Calculated properties

According to derived from r2SCAN and from the RPA on the volume (on r2SCAN's orbitals), Ag2 Al3 La1 (No. 191) has a RPA contraction of 0.6 %.
At the DD-r2SCANH with spin-orbit coupling level, O3 Sn1 Ti1 (No. 160) shows a DD-r2SCANH minimum direct gap minus fundamental gap of 0.19 eV.
According to optB86b-vdW, the Zn_Ga defect in chalcopyrite copper gallium sulfide (1/8 substitution) (remark: doubtful: it includes the strain energy of another functional's geometry) has a ΔE_sub of 0.34 eV.
According to r2SCAN+rVV10, the (110) surface of Rb2SiAs2 (Ibam) (ending in Rb over As, from the bulk band edges) (remark: The ionisation energy lies outside the usual range, so it may be wrong) has a surface ionization energy of 1.68 eV.